First-principles data

## delafossite CuLaO2, hole trapped by its own lattice distortion
DFT (r2SCAN) results
trapping energy: 0.42 eV
level position above the VBM: 1.03 eV
distortion energy E_dist: 0.61 eV
activation energy for hopping: 0.15 eV

## orthorhombic indium vanadate, hole trapped by its own lattice distortion
DFT (r2SCAN) results
trapping energy: 0.33 eV
level position above the VBM: 1.23 eV
distortion energy E_dist: 0.90 eV

## AgSnO(PO4) (C2/c), self-trapped hole
DFT (r2SCAN) results
trapping energy: 0.87 eV
level position above the VBM: 1.90 eV
distortion energy E_dist: 1.03 eV
activation energy for hopping: 0.35 eV

## Sr3(BO3)P (P63/mmc), self-trapped hole
DFT (r2SCAN) results
trapping energy: 0.20 eV
level position above the VBM: 0.86 eV
distortion energy E_dist: 0.66 eV
activation energy for hopping: 0.08 eV